Simulation summary

compound & symmetry & functional & result \\
\hline
AuGeSb & #216 & MACE-MPA-0 (machine-learned potential) & unit cell volume 288.0 Å³; number of atoms in the cell 12 \\
CoMnS$_2$ & #164 & r²SCAN+rVV10 & unit cell volume (4 atoms) 58.72 Å³; volume per atom 14.68 Å³ \\